Calculated properties

| Formula | Symmetry | Method | Volume of the conventional unit cell [Å³] | Number of atoms in the cell |
|---|---|---|---|---|
| Rb3Ce2NdS6 | C2/m, No. 12 | r²SCAN+rVV10 | 706.1 | 24 |